Computed values

DFT (r2SCAN) predicts that yttrium gallium carbide (Y₃GaC) (space group Pm3̄m) has a surface energy of the most stable facet and termination of 1.00 J/m2 and a Φ (lowest-energy face, lowest-energy termination) of 2.76 eV. DFT (r2SCAN) gives scandium bismuth selenide (Sc₂BiSe) (space group R3̄m) a surface energy of the most stable facet and termination of 0.45 J/m2 and a Φ (lowest-energy face, lowest-energy termination) of 3.54 eV.